Simulation summary

r²SCAN predicts that tetragonal ScMg2Pd3 (#123) has a cell volume V (6 atoms) of 98.94 Å³.
MACE-MPA-0 (machine-learned potential) gives Cu2ZnSnSe4 (I-42m) a volume of the unit cell (Z = 2) of 382.8 Å³.
PBEsol gives trigonal Sr2Ag6In (#164) a unit cell volume of 200.8 Å³ and a number of atoms in the cell of 9.
MACE-MPA-0 (machine-learned potential) gives trigonal BaErP2O8 (#164) a volume of the unit cell (Z = 1) of 200.4 Å³.
r²SCAN predicts that Fe2P2O7 (C2/m) has a unit cell volume of 241.4 Å³, a number of formula units Z of 2 and a volume per atom of 10.97 Å³.
SevenNet-0 (machine-learned potential) gives rhombohedral PbAl2TiO6 (#155) a unit cell volume (hexagonal axes, 30 atoms) of 317.7 Å³.
HSE06 predicts that tetragonal Zr4AuIn3 (#123) has a volume of the unit cell of 169.8 Å³ and a number of formula units Z of 1.
r²SCAN gives tetragonal La3Pd12Al (#123) a volume of the unit cell (Z = 1) of 281.1 Å³ and a volume per atom of 17.57 Å³.
PET-OMat-S+D3(BJ) (machine-learned potential) predicts that Al5N3As2 (C2) has a unit cell volume of 284.5 Å³, a number of atoms in the cell of 20 and a volume per atom of 14.22 Å³.
MACE-MPA-0 (machine-learned potential) gives trigonal Pb3C2Ge (#156) a cell volume V of 271.8 Å³ and a number of atoms in the cell of 12.
r²SCAN gives triclinic CeHf7O16 (#2) a volume of the conventional unit cell (Z = 2) of 572.2 Å³.
LDA gives cubic Nb3Hg (#223) a conventional cell volume (8 atoms) of 139.6 Å³.
r²SCAN predicts that cubic MgAuAl (#216) has a cell volume V (Z = 4) of 237.1 Å³.
r2SCAN+rVV10 predicts that orthorhombic CsBi11Fe12MoO38 (#44) has a cell volume (126 atoms) of 1927 Å³ and a volume per atom of 15.29 Å³.
r2SCAN+rVV10 gives rhombohedral ordered ZnSe0.25S0.75 (#160) a volume of the conventional unit cell (hexagonal axes) of 481.9 Å³ and a number of atoms in the cell of 24.
r²SCAN gives hexagonal CdMoN2 (#186) a cell volume V (Z = 2) of 96.09 Å³.